First-principles data

orthorhombic Ag2Te3 [P2_12_12] | r2SCAN+rVV10 | magnetic moment per formula unit 0.00 μB
tetragonal BaCaZr2O6 [I4mm] | r2SCAN+rVV10 | magnetic moment per formula unit 0.00 μB
monoclinic Sr4MnPdO6 [C2/m] | DFT (r2SCAN) (remark: another spin order may be lower) | magnetic moment per formula unit 3.93 μB
Ti2HgCdB3 [P-3m1] | r2SCAN+rVV10 | magnetic moment per formula unit 0.00 μB
orthorhombic Fe2PdAl2B2 [Cmmm] | r2SCAN-L (remark: other calculations of this phase find no net moment) | magnetic moment per formula unit 2.50 μB
Hf3CuGa3 [C2/m] | DFT (r2SCAN) | magnetic moment per formula unit 0.00 μB
rhombohedral Y2MgTe4 [R-3m] | r2SCAN+rVV10 | magnetic moment per formula unit 0.00 μB
Y2Fe2CoIr [C2/m] | DFT (r2SCAN) | magnetic moment per formula unit 5.94 μB